formula & method & remark & result \\
\hline
P-6m2 MoP(10-10) on Fm-3m SrO(100) & r²SCAN+rVV10 & this method failed a lab check: work of separation & work per unit area to separate the interface into two free surfaces 0.605 J m⁻² \\
rhombohedral Sb2Te3(0001) on monoclinic PrCuS2(001) & r²SCAN+rVV10 & - & work per unit area to separate the interface into two free surfaces 0.311 J m⁻²; shortest interfacial contact distance 3.09 angstrom; dipole-induced potential shift at the interface -0.157 eV \\
stannite Cu2CdSnTe4(001) on stannite Cu2CdGeTe4(001) & r²SCAN+rVV10 & - & work per unit area to separate the interface into two free surfaces 0.868 J m⁻²; shortest interfacial contact distance 2.56 angstrom; dipole-induced potential shift at the interface 0.0118 eV \\
palmierite-type Ba3P2O8(0001) on tetragonal BaTiO3(100) & r²SCAN+rVV10 & - & work per unit area to separate the interface into two free surfaces 0.723 J m⁻²; shortest interfacial contact distance 2.09 angstrom; dipole-induced potential shift at the interface -2.94 eV \\
cubic Rb3AuO(100) on cubic BaTe(100) & r²SCAN+rVV10 & - & work per unit area to separate the interface into two free surfaces 0.564 J m⁻²; shortest interfacial contact distance 2.35 angstrom; dipole-induced potential shift at the interface -2.07 eV \\
rhombohedral Sb(01-15) on monoclinic V2O5(001) & r²SCAN+rVV10 & this method failed a lab check: work of separation & work per unit area to separate the interface into two free surfaces 0.47 J m⁻² \\
R3m GeTe(11-20) on Fm-3m CaF2(111) & r²SCAN+rVV10 & - & work per unit area to separate the interface into two free surfaces 0.23 J m⁻²; shortest interfacial contact distance 2.07 angstrom; dipole-induced potential shift at the interface 0.62 eV \\
Pt(111) on top of In2O3(110) (bixbyite type) & r²SCAN+rVV10 & this method failed a lab check: a work of adhesion's change between two substrates & reversible work per unit area to separate the interface into two free surfaces 1.75 J m⁻²; work of adhesion (capped at twice the metal surface energy) 1.75 J m⁻²; wetting angle 100 degrees \\
cubic YIr2(111) on hexagonal TiB2(0001) & r²SCAN+rVV10 & - & work per unit area to separate the interface into two free surfaces 5.73 J m⁻²; shortest interfacial contact distance 2.29 angstrom; contact potential -2.71 eV \\
tetragonal InPS4(100) on cubic SrN2O6(111) & r²SCAN+rVV10 & - & work per unit area to separate the interface into two free surfaces 0.28 J m⁻²; shortest interfacial contact distance 2.33 angstrom; dipole-induced potential shift at the interface 0.22 eV \\
cubic La2O3(110) on tetragonal AlInP2(112) [zincblende (110)] & r²SCAN+rVV10 & - & work per unit area to separate the interface into two free surfaces 1.65 J m⁻²; shortest interfacial contact distance 1.77 angstrom; dipole-induced potential shift at the interface -3.03 eV \\
cubic GeTe(110) on orthorhombic LaYO3(100) & r²SCAN+rVV10 & - & work per unit area to separate the interface into two free surfaces 1.08 J m⁻²; shortest interfacial contact distance 1.92 angstrom; dipole-induced potential shift at the interface 1.81 eV \\
TiSi2(111) [Fddd] on cubic LaTe(100) & r²SCAN+rVV10 & - & work per unit area to separate the interface into two free surfaces 1.46 J m⁻²; shortest interfacial contact distance 2.95 angstrom; contact potential 1.74 eV \\
orthorhombic Ir2Si(010) on zinc-blende AlSb(110) & r²SCAN+rVV10 & this method failed a lab check: work of separation & work per unit area to separate the interface into two free surfaces 2.53 J m⁻² \\
orthorhombic YBO3(100) on tetragonal MgF2(110) & r²SCAN+rVV10 & - & work per unit area to separate the interface into two free surfaces 1.18 J m⁻²; shortest interfacial contact distance 2.10 angstrom; dipole-induced potential shift at the interface -1.65 eV \\
cubic Li2Te(111) on antifluorite Na2Te(111) & r²SCAN+rVV10 & - & work per unit area to separate the interface into two free surfaces 0.323 J m⁻²; shortest interfacial contact distance 2.93 angstrom; dipole-induced potential shift at the interface -0.181 eV \\
rhombohedral Sb(0001) on cubic AcH2(111) & r²SCAN+rVV10 & - & work per unit area to separate the interface into two free surfaces 1.16 J m⁻²; shortest interfacial contact distance 3.46 angstrom; contact potential 1.70 eV \\
cubic Ir(111) on hexagonal CdS(10-10) & r²SCAN+rVV10 & this method failed a lab check: work of separation & work per unit area to separate the interface into two free surfaces 1.61 J m⁻² \\
marcasite-type CuSe2(010) on rhombohedral RbSmS2(10-14) & r²SCAN+rVV10 & this method failed a lab check: work of separation & work per unit area to separate the interface into two free surfaces 0.395 J m⁻² \\
cubic AuZn(110) on tetragonal Hf3Ge(110) & r²SCAN+rVV10 & - & work per unit area to separate the interface into two free surfaces 3.82 J m⁻²; shortest interfacial contact distance 2.62 angstrom; contact potential 1.09 eV \\
C2/m Ca3V2O8(100) on P42/nmc HfO2(001) & r²SCAN+rVV10 & - & work per unit area to separate the interface into two free surfaces 1.18 J m⁻²; shortest interfacial contact distance 2.16 angstrom; dipole-induced potential shift at the interface -1.19 eV \\
bcc Nb(110) on orthorhombic BaSi2O5(100) & r²SCAN+rVV10 & this method failed a lab check: work of separation & work per unit area to separate the interface into two free surfaces 0.440 J m⁻² \\
P213 OsSi(100) on I4/mmm Na2HgO2(001) & r²SCAN+rVV10 & - & work per unit area to separate the interface into two free surfaces 1.73 J m⁻²; shortest interfacial contact distance 1.65 angstrom; dipole-induced potential shift at the interface 1.31 eV \\
tetragonal HfSiS(001) on trigonal Rb2PtC2(10-10) & r²SCAN+rVV10 & this method failed a lab check: work of separation & work per unit area to separate the interface into two free surfaces 0.42 J m⁻² \\
cubic NiMnSb(110) on orthorhombic Ag2SO4(011) & r²SCAN+rVV10 & this method failed a lab check: work of separation & work per unit area to separate the interface into two free surfaces 1.40 J m⁻² \\
Pnma HfSi(001) on P-4m2 AlInAs2(100) [zincblende (110)] & r²SCAN+rVV10 & this method failed a lab check: work of separation & work per unit area to separate the interface into two free surfaces 1.48 J m⁻² \\
cubic ScS(100) on cubic LaH2(110) & r²SCAN+rVV10 & - & work per unit area to separate the interface into two free surfaces 0.90 J m⁻²; shortest interfacial contact distance 2.15 angstrom; contact potential 1.06 eV \\
fcc Al(110) on B20 PdGa(110) & r²SCAN+rVV10 & - & work per unit area to separate the interface into two free surfaces 3.18 J m⁻²; shortest interfacial contact distance 2.43 angstrom; contact potential -0.324 eV \\
cubic TiC(100) on orthorhombic AuSn4(010) & r²SCAN+rVV10 & - & work per unit area to separate the interface into two free surfaces 1.58 J m⁻²; shortest interfacial contact distance 2.14 angstrom; contact potential 0.23 eV \\
bcc Nb(110) on hexagonal SrAgP(10-10) & r²SCAN+rVV10 & this method failed a lab check: work of separation & work per unit area to separate the interface into two free surfaces 2.20 J m⁻² \\
cubic Si(111) on SiO2(101) [I-42d] & r²SCAN+rVV10 & - & work per unit area to separate the interface into two free surfaces 1.37 J m⁻²; shortest interfacial contact distance 1.64 angstrom; dipole-induced potential shift at the interface -0.510 eV \\
hexagonal LaGa2(10-12) on tetragonal InGaP2(100) [zincblende (110)] & r²SCAN+rVV10 & this method failed a lab check: work of separation & work per unit area to separate the interface into two free surfaces 1.70 J m⁻² \\